Crystal & Symmetry & Case & Functional & Lowest optical phonon at the zone centre (negative if imaginary) [cm⁻¹] \\
\hline
orthorhombic CaPtGe & No. 44 & pressure: 4.5 GPa & SevenNet-0 (machine-learned potential) & 62.71 \\